crystal; space group; method; remark; result
Gd3Ni7BC; P6_3/mmc; PBE+U; -; cell volume V (24 atoms) 324.0 Å³
Ag2OF; P2/m; r2SCAN; -; cell volume (Z = 2) 113.7 Å³
ZrMg5; P2/m; MACE-MPA-0 (machine-learned potential); -; "unit-cell volume 134.3 Å³; number of formula units Z 1"
Cu3Sn; P63/mmc; PBEsol; -; cell volume (Z = 2) 110.9 Å³
SnBiVO5; P-1; PBE+U; -; "volume of the unit cell (Z = 2) 265.1 Å³; volume per atom 16.57 Å³"
TlCaSbBr6; P312; PET-OMAD-S (machine-learned potential); -; "volume of the unit cell 322.8 Å³; number of atoms in the cell 9; volume per atom 35.87 Å³"
CrO2H; R-3m; r2SCAN+rVV10; -; "unit-cell volume (hexagonal axes) 100.7 Å³; number of atoms in the cell 12"
PrNiZn; P-62m; r2SCAN; -; "unit-cell volume (9 atoms) 173.2 Å³; volume per atom 19.25 Å³"
Ba12SrAu6; Im-3; r2SCAN; -; "unit-cell volume 1780 Å³; number of atoms in the cell 38; volume per atom 46.85 Å³"
MnIr3; P6_3/mmc; SCAN+rVV10; not the ground state; "volume of the conventional unit cell 105.2 Å³; number of atoms in the cell 8"
Ta2NbWCo2; Fmm2; HSE06; -; "volume of the conventional unit cell 356.5 Å³; number of atoms in the cell 24"
PrAlSi; I4_1md; PBE; -; "unit cell volume 265.3 Å³; number of atoms in the cell 12"
Zn4SeS3; P-43m; LDA; -; "unit cell volume 155.6 Å³; number of formula units Z 1; volume per atom 19.45 Å³"
Al2SSe2; Imm2; PBEsol; -; "cell volume 236.4 Å³; number of atoms in the cell 10"
Li3VS3Se; R3m; r2SCAN+SOC; -; unit cell volume (hexagonal axes, 24 atoms) 643.0 Å³
Hf2IrNi; P4/mmm; MACE-MPA-0 (machine-learned potential); -; "unit cell volume 67.82 Å³; number of formula units Z 1; volume per atom 16.95 Å³"
LaNbO4; Pmn2_1; PBE; -; "volume of the unit cell 193.5 Å³; number of atoms in the cell 12"
Sr2InO3Cl; P4/nmm; PBEsol; -; "volume of the conventional unit cell 240.0 Å³; number of atoms in the cell 14; volume per atom 17.15 Å³"
TlTh2Te6; Immm; PBEsol; -; "volume of the conventional unit cell 619.2 Å³; number of atoms in the cell 18"
NaAg2PoF; P4/mmm; r2SCAN; -; "volume of the unit cell 103.0 Å³; number of formula units Z 1"
U2Os4Ir2B; I4/mmm; r2SCAN; -; "volume of the unit cell (18 atoms) 274.9 Å³; volume per atom 15.27 Å³"
Rb5LiO6; Imm2; vdW-DF2; -; "conventional cell volume 535.9 Å³; number of formula units Z 2; volume per atom 22.33 Å³"
CrRh2; P-62m; MACE-MPA-0 (machine-learned potential); -; "unit cell volume 119.6 Å³; number of atoms in the cell 9"
Ti4C2TeSe; P-6m2; r2SCAN+rVV10; -; "volume of the conventional unit cell 113.5 Å³; number of formula units Z 1"